First-principles data

At the r2SCAN level, Ho₄Na₅Si₄O₁₆F (space group I4̄) shows a mean phonon frequency (Na) of 176 cm-1, a mean phonon frequency (Ho) of 142 cm-1, a mean phonon frequency (Si) of 603 cm-1, a mean phonon frequency (O) of 473 cm-1 and a mean phonon frequency (F) of 269 cm-1.